DFT results

WSnO4 (Pnna, no. 52) / hybrid DFT (HSE06) / unit cell volume 332.9 Å³ / number of atoms in the cell 24
Hf3PtZn2 (P-3m1) / SOGGA11 / unit cell volume 112.6 Å³ / number of atoms in the cell 6
AuIn2Cu2Sb (R-3m, no. 166) / optPBE-vdW / unit cell volume (hexagonal axes) 383.0 Å³ / number of atoms in the cell 18
antiperovskite La3InO / DFT-PBEsol / unit cell volume 125.9 Å³ / number of formula units Z 1 / volume per atom 25.19 Å³
LuPtBi (P-43m, no. 215) / DFT-PBEsol / unit cell volume (Z = 4) 298.9 Å³ / volume per atom 24.90 Å³
Ti2CoSi (F-43m, no. 216) / MACE-MPA-0 (machine-learned potential) / unit cell volume (16 atoms) 215.7 Å³ / volume per atom 13.48 Å³
CrB-type HfAl / r2SCAN+rVV10 / unit cell volume (Z = 4) 149.1 Å³ / volume per atom 18.64 Å³
Ti2VGa2 (P4/mbm, no. 127) / DFT (r2SCAN) / unit cell volume (Z = 2) 158.8 Å³
Rb3TeF (Pm-3m, no. 221) / DFT-PBEsol / unit cell volume (Z = 1) 163.9 Å³ / volume per atom 32.77 Å³
Cd2HgZnSe2S2 (Pmm2, no. 25) / hybrid DFT (HSE06) / unit cell volume 206.1 Å³ / number of formula units Z 1
Hg3Te2Cl2 (I2_13, no. 199) / DFT-PBE / unit cell volume 906.6 Å³ / number of atoms in the cell 28 / volume per atom 32.38 Å³
ordered Hf0.375Zr0.625N (R-3m, no. 166) / DFT (r2SCAN) / unit cell volume (hexagonal axes) 570.7 Å³ / number of atoms in the cell 48